Simulation summary

When interstitial H in Mg2SnGeP4 in I-4 (in the growth that favours it most) is calculated with r²SCAN with HSE06 band edges, the E_form (EF at midgap) is 1.52 eV.

We ran r²SCAN with HSE06 band edges on F substituting for Se in Ga3Cu3SiSe8 in P-4 (4h position, fractional coordinates 0.25, 0.25, 0.39, optimal growth conditions for forming this defect) and found that its E_form (EF at midgap) is 1.56 eV.

We ran r²SCAN with HSE06 band edges on a vacancy on the S sublattice in Cd4OS3 in Pmn21 (Wyckoff site 2a, (x, y, z) = (0, 0.15, 0.61), atomic chemical potentials minimizing the defect formation energy) (remark: further charges may be stable) and found that its E_form (EF at midgap) is 0.00 eV.

We ran r²SCAN with HSE06 band edges on a vacancy on the Ti sublattice in LN-type zinc metatitanate (in the growth limit that most favours this defect) and found that its E_form (EF at midgap) is 2.86 eV.

When Dy on Ba's site in cubic BaZrO3 in Pm-3m (in the growth that favours it most) is calculated with r²SCAN with HSE06 band edges (remark: further charges may be stable), the E_form (EF at midgap) is -0.31 eV.

When Mg vacancy in BaMgO2 in P4/nmm (in the growth that favours it most) is calculated with r²SCAN with HSE06 band edges, the E_form (EF at midgap) is 1.07 eV.

When In on Si's site in β-Si3N4 in P63/m (in the growth that favours it most) is calculated with r²SCAN with HSE06 band edges (remark: further charges may be stable), the E_form (EF at midgap) is 2.44 eV.

We ran r²SCAN with HSE06 band edges on Hf on Er's site in Er2HfS5 in Pnma (in the growth that favours it most) and found that its E_form (EF at midgap) is 0.08 eV.

We ran r²SCAN with HSE06 band edges on Nd substituting for Sn in Sn7TiO16 in Immm (4i site, fractional coordinates 0, 0, 0.25, growth regime where this defect forms most readily) (remark: further charges may be stable) and found that its E_form (EF at midgap) is 2.62 eV.

We ran r²SCAN with HSE06 band edges on interstitial O in wolframite-type indium vanadate in P2/c (in the growth limit that most favours this defect) and found that its E_form (EF at midgap) is 3.22 eV.

We ran r²SCAN with HSE06 band edges on Sn substituting for In in GaIn3N4 in Cm (2a position, fractional coordinates 0.49, 0, 0.49, equilibrated with the crystal's decomposition phases) (remark: further charges may be stable; Its formation energy is below zero at every Fermi level, so either the crystal takes up this defect in bulk, or a competing phase that would limit it isn't listed) and found that its E_form (EF at midgap) is -0.95 eV.

We ran r²SCAN+rVV10 with HSE06 band edges on O substituting for As in Ga2InAs3 in Cc (Wyckoff site 4a, (x, y, z) = (0.36, 0.41, 0.11), atomic chemical potentials minimizing the defect formation energy) and found that its E_form (EF at midgap) is 1.85 eV.

We ran r²SCAN with HSE06 band edges on S substituting for F in YSrF5 in C2/c (Wyckoff site 4e at 0, 0.88, 0.25, growth conditions giving the lowest defect formation energy) (remark: further charges may be stable) and found that its E_form (EF at midgap) is 2.81 eV.

When Cl substituting for S in AcSF in P4/nmm (in the growth limit that most favours this defect) is calculated with r²SCAN with HSE06 band edges (remark: Its formation energy is below zero at every Fermi level, so either the crystal takes up this defect in bulk, or a competing phase that would limit it isn't listed), the E_form (EF at midgap) is -1.77 eV.

When a C interstitial in GaAs (gallium arsenide) (in the growth limit that most favours this defect) is calculated with r²SCAN with HSE06 band edges, the E_form (EF at midgap) is 4.84 eV.

We ran r²SCAN with HSE06 band edges on a vacancy on the Zn sublattice in Nb2ZrZnO8 in P2 (in the growth limit that most favours this defect) and found that its E_form (EF at midgap) is 1.46 eV.

When N substituting for O in LaSbO4 (lanthanum orthoantimonate) in P21/c (Wyckoff site 4e at 0.26, 0.56, 0.47, growth conditions giving the lowest defect formation energy) is calculated with r²SCAN with HSE06 band edges, the E_form (EF at midgap) is 3.32 eV.

We ran r²SCAN+rVV10 with HSE06 band edges on N substituting for Se in MoWSe4 in P-6m2 (2h site at (1/3, 2/3, 0.13), under growth conditions most favorable to the defect) and found that its E_form (EF at midgap) is 1.13 eV.

When interstitial Rb in ZnRb2H4 in Pnma (in equilibrium with the host's decomposition products) is calculated with r²SCAN with HSE06 band edges (remark: further charges may be stable), the E_form (EF at midgap) is 1.35 eV.

When interstitial Sr in Mg2SrSb2 in P-3m1 (in the growth limit that most favours this defect) is calculated with r²SCAN+rVV10 with HSE06 band edges (remark: further charges may be stable), the E_form (EF at midgap) is 1.22 eV.

We ran r²SCAN with HSE06 band edges on a Ca-on-Al antisite defect in Al2Ca3N4 in C2/c (in the growth limit that most favours this defect) (remark: further charges may be stable) and found that its E_form (EF at midgap) is 2.02 eV.

We ran r²SCAN with HSE06 band edges on a vacancy on the N sublattice in CuCaN in P42/mmc (in the growth limit that most favours this defect) and found that its E_form (EF at midgap) is 1.32 eV.

We ran r²SCAN with HSE06 band edges on C substituting for O in Li4SeO5 in C2/c (Wyckoff site 8f, x = 0.09, y = 0.18, z = 0.93, optimal growth conditions for forming this defect) (remark: further charges may be stable) and found that its E_form (EF at midgap) is 6.61 eV.

We ran r²SCAN with HSE06 band edges on W on Sr's site in Sr3WN4 in Pmn21 (site 4b at 0.24 0.33 0.5, in the growth that favours it most) and found that its E_form (EF at midgap) is 4.63 eV.

We ran r²SCAN with HSE06 band edges on interstitial Ga in AgGaS2 (silver gallium sulfide) in Pna21 (in the growth limit that most favours this defect) (remark: further charges may be stable) and found that its E_form (EF at midgap) is 1.98 eV.

We ran r²SCAN with HSE06 band edges on F substituting for O in SnBi12O20 in I23 (8c site at fractional coordinates (0.39, 0.39, 0.39), growth optimized for forming this defect) and found that its E_form (EF at midgap) is -0.14 eV.

We ran r²SCAN with HSE06 band edges on Sr substituting for Ag in AgInS2 (silver indium sulfide) in R-3m (in the growth limit that most favours this defect) and found that its E_form (EF at midgap) is 0.04 eV.

We ran r²SCAN with HSE06 band edges on a vacancy on the O sublattice in LaCuOSe (lanthanum copper oxyselenide) in P4/nmm (in the growth limit that most favours this defect) (remark: further charges may be stable) and found that its E_form (EF at midgap) is 2.70 eV.

We ran r²SCAN with HSE06 band edges on Nd on Sr's site in Sr2ZnSi2O7 in P-421m (in the growth that favours it most) (remark: further charges may be stable) and found that its E_form (EF at midgap) is -0.40 eV.

When Tm substituting for Cd in CdGeAsP in Cc (in the growth limit that most favours this defect) is calculated with r²SCAN with HSE06 band edges (remark: further charges may be stable), the E_form (EF at midgap) is 1.81 eV.

We ran r²SCAN with HSE06 band edges on Mg substituting for Sc in Sc4C3 in I-43d (in the growth limit that most favours this defect) and found that its E_form (EF at midgap) is 0.52 eV.

We ran r²SCAN with HSE06 band edges on interstitial Cu in CuLiO in I4/mmm (in the growth limit that most favours this defect) and found that its E_form (EF at midgap) is 1.03 eV.